Computed values

crystal; symmetry; method; result
CdReSr2O6; Fm-3m; r2SCAN+D3(BJ); unit cell volume (40 atoms) 547.2 Å³
η-Ti3N2; -; HSE06; cell volume V (hexagonal axes, 15 atoms) 164.3 Å³
RhLaS3; Pnma; r2SCAN+rVV10; "cell volume V (Z = 4) 386.8 Å³; volume per atom 19.34 Å³"
Ga2MgSiN4; I-42m; HSE06; unit cell volume (16 atoms) 174.9 Å³
Ge3C5; P-43m; SevenNet-0 (machine-learned potential); "cell volume V (Z = 1) 81.89 Å³; volume per atom 10.24 Å³"
NaCl-type NaI; -; TPSS; "volume of the conventional unit cell 275.0 Å³; number of atoms in the cell 8"
RbYSeO3Cl2; P-1; r²SCAN; unit-cell volume (Z = 2) 387.2 Å³
Sc2Au3In2; R-3m; r2SCAN+SOC; unit cell volume (hexagonal axes, 21 atoms) 442.6 Å³
TlAgSe2; C2/m; PET-MAD-S 1.6 (machine-learned potential); cell volume (8 atoms) 186.9 Å³
Ba5As2; C2/c; PBEsol; volume of the conventional unit cell (28 atoms) 1120 Å³
RhB; P63/mmc; WC; unit cell volume (Z = 2) 40.11 Å³
AlAgO2; I-42d; r2SCAN+D4; "unit cell volume 200.3 Å³; number of formula units Z 4"